Calculations on Nb3InBi [Cmce] with r2SCAN+rVV10 yield a formation energy of -0.05 eV atom⁻¹.
Calculations on Pd5In [R32] with r2SCAN yield a bulk resistivity at room temperature of 8.0 uOhm cm.
Calculations on tetragonal YMn2Cm2O4NBr2 [P-4m2] with r2SCAN yield a maximum on-site magnetic moment of 6.18 μ_B, a magnetisation μ_0M of 0.00 T and an energy advantage of parallel spin alignment over the best alternative arrangement of -177.8 meV per magnetic atom.
With HSE06, we obtain for tetragonal ZnNi2O4 (zinc nickel oxide) [I4_1/a] a largest sphere-integrated Ni moment magnitude of 0.88 μ_B.
With r2SCAN+U, we obtain for monoclinic Rb4LaNp3O12 (rubidium lanthanum neptunium oxide) [C2/m] a crystallographic density D_x of 6.90 g/cm³.
With r2SCAN+U, we obtain for monoclinic CaCo3O(PO4)3 [P2_1/m] a minimum P–O interatomic distance of 1.51 Å, a minimum Co–O interatomic distance of 1.81 Å and a minimum Ca–O interatomic distance of 2.37 Å.
With PBEsol, we obtain for rhombohedral TlRhF6 (thallium rhodium fluoride) [R-3] a shear modulus (VRH average) of 19.49 GPa, an aggregate Young's modulus Y (VRH) of 49.37 GPa, an elastic tensor component C11 of 53.52 GPa, an elastic tensor component C12 of 12.51 GPa and an elastic tensor component C13 of 33.62 GPa.
With r2SCAN+rVV10, we obtain for monoclinic LaSbS [P2_1/m] a crystallographic density D_x of 6.17 g/cm³, an atomization energy per atom of 5.22 eV atom⁻¹ and a DOS(E_F) of 0.038 per eV per atom.
With r2SCAN, we obtain for cubic Y-Ni-Cd compound YNi4Cd [F-43m] an average Bader charge of Y of 1.62 e, an average Bader charge of Ni of -0.42 e and an average Bader charge of Cd of 0.07 e.
Calculations on the (100) facet of cubic Mg-Pd-Ag-Ga compound MgPdAgGa [F-43m] (half a layer of PdAg termination above MgGa) with r2SCAN yield a displacement of surface palladium atoms away from the middle of the slab of -0.30 Å and a displacement of surface silver atoms away from the middle of the slab of -0.14 Å.
With r2SCAN, we obtain for Gd-155 Mossbauer data on rhombohedral Gd-Ag-Al compound Gd3Ag2Al7 [R-3m] an average Mössbauer isomer shift (IS) referenced to a source in a matrix of SmPd3 of 0.48 mm/s.
Calculations on orthorhombic MnAlSbO5 [Pbam] with r2SCAN+U yield a magnetic moment per atom of 0.00 μ_B/atom.